Computed values

Within PBEsol, Ta5Pd2 (I4/mmm) (+3.6% uniaxial strain along [100]) is found to have a mean density of states in a window of roughly ±0.2 eV centred on E_F of 0.867 states/eV per atom and a stress along the uniaxial loading direction (positive for tension) of 4.322 GPa.